With r²SCAN, we obtain for TiRuRhMg (F-43m) a ρ_calc of 7.920 g/cm^3, an avg. NN distance r_NN of 2.659 Å, an a-axis lattice constant of 6.141 Å and a ⟨d⟩ from the Mg site to its 8 NNs of 2.659 Å.